Formula	Symmetry	Theory	Density of states within about 0.4 eV of the Fermi energy [states/eV per atom]
Te₆AsP₇	Pm, No. 6	v2-sregTM	0.239